First-principles data

r2SCAN meta-GGA run on triclinic Ce6CrSi2S14 in P1 finished: CBM effective mass = 14.00 m_e
r2SCAN meta-GGA run on orthorhombic potassium metaarsenate in Pbcn finished: hull distance = 0.0 meV atom⁻¹, energy of cohesion = 4.12 eV per atom, mass density = 3.35 g/cc
r2SCAN meta-GGA run on orthorhombic PtRhO4 in Cmmm finished: μ_0M_s = 0.16 T, spin polarization at EF = -51 %
r2SCAN meta-GGA run on tetragonal Ti4VFe3 in P4/mmm finished: bulk modulus = 170 GPa